When InN5Zr3 (#186) is calculated with r²SCAN, the unit cell volume (Z = 8) is 990.0 Å³. We ran PBEsol on Cs5AuO2Se (P4/mmm) and found that its unit cell volume (Z = 1) is 326.6 Å³ and its volume per atom is 36.29 Å³. We ran r²SCAN on HgMgS4Zn2 (#82) and found that its unit cell volume is 348.3 Å³, its number of formula units Z is 2 and its volume per atom is 21.77 Å³. We ran PET-OMat-S (machine-learned potential) on TaTe4 (P4/mcc) and found that its unit cell volume (10 atoms) is 299.9 Å³. We ran PBEsol on Co4Ge3Hf2Si (#38) (remark: doubtful: it relaxed to a cell whose proportions differ from the given one's by over 8%) and found that its unit cell volume is 275.0 Å³ and its number of formula units Z is 2. We ran r²SCAN on Co2N (#60) and found that its unit cell volume is 106.8 Å³, its number of atoms in the cell is 12 and its volume per atom is 8.901 Å³. When Ba2Ca2O8Pd3Zn (#123) is calculated with MACE-MPA-0 (machine-learned potential), the unit cell volume is 255.0 Å³, the number of formula units Z is 1 and the volume per atom is 15.93 Å³. We ran MACE-MPA-0 (machine-learned potential) on Ru3Ta2Ti (#164) and found that its unit cell volume (Z = 1) is 92.33 Å³. When SnSi2O6 (C222) is calculated with rSCAN, the unit cell volume (Z = 2) is 289.1 Å³ and the volume per atom is 16.06 Å³. When AsCsRu (#129) is calculated with r²SCAN+rVV10, the unit cell volume is 208.1 Å³, the number of atoms in the cell is 6 and the volume per atom is 34.68 Å³. When W3MoC4 (Amm2) is calculated with PBE, the unit cell volume (16 atoms) is 167.9 Å³. When AgGaPdZn (#216) is calculated with r²SCAN, the unit cell volume is 239.6 Å³ and the number of formula units Z is 4. We ran PET-MAD-S 1.6 (machine-learned potential) on vacancy-ordered double perovskite Cl6K2Sn (#225) and found that its unit cell volume (36 atoms) is 1001 Å³ and its volume per atom is 27.80 Å³. We ran GFN1-xTB (tight binding) on face-centered cubic W and found that its unit cell volume is 67.44 Å³ and its number of atoms in the cell is 4. We ran r²SCAN on AuFe2 (#139) and found that its unit cell volume is 248.4 Å³ and its number of formula units Z is 6. We ran r²SCAN on Mo4N7V2 (#193) and found that its unit cell volume (78 atoms) is 772.2 Å³. We ran r²SCAN on CdO (#194) and found that its unit cell volume (4 atoms) is 61.28 Å³ and its volume per atom is 15.32 Å³. We ran PET-MAD-S 1.6 (machine-learned potential) on cubic Laves phase Ir2Sr and found that its unit cell volume is 458.1 Å³ and its number of atoms in the cell is 24. When Bi3Lu3NiPt2 (#44) is calculated with PBE, the unit cell volume (Z = 2) is 434.9 Å³. When Bi4O18Si5W (#6) is calculated with r²SCAN, the unit cell volume (28 atoms) is 395.9 Å³. When AgAlAuLi (#216) is calculated with PBE+D3(BJ), the unit cell volume (16 atoms) is 247.3 Å³. When BaBr9Cs3Pb2 (#164) is calculated with r²SCAN+rVV10, the unit cell volume is 653.0 Å³ and the number of formula units Z is 1. We ran LDA on N3NbTiV (#44) and found that its unit cell volume (Z = 2) is 111.4 Å³. We ran r²SCAN+rVV10 on VSiSb (P4/nmm) and found that its unit cell volume is 97.14 Å³ and its number of formula units Z is 2. When CMn6NZn2 (#123) is calculated with r²SCAN, the unit cell volume (Z = 1) is 125.3 Å³. When MgHfIrTl (F-43m) is calculated with HSE06, the unit cell volume (Z = 4) is 286.1 Å³. When NiSi (#59) is calculated with PBEsol, the unit cell volume is 45.17 Å³ and the number of formula units Z is 2. When B2FeMo (#26) is calculated with RPBE, the unit cell volume is 75.92 Å³ and the number of formula units Z is 2. We ran PET-OMat-S+D3(BJ) (machine-learned potential) on AgS3Ta (#62) and found that its unit cell volume (20 atoms) is 429.9 Å³. When Fe4Ni2Pd (#2) is calculated with r²SCAN, the unit cell volume (Z = 1) is 84.85 Å³ and the volume per atom is 12.12 Å³. We ran LDA on ordered AlAs0.5P0.5 (#187) and found that its unit cell volume (4 atoms) is 96.51 Å³. We ran PBEsol on ordered Cs0.5K0.5GeF3 (#6) and found that its unit cell volume (10 atoms) is 201.6 Å³.